Calculated properties

With DFT (r2SCAN), we obtain for Zr2Au4Zn3 (C2/m) a unit cell volume of 315.6 Å³ and a number of formula units Z of 2.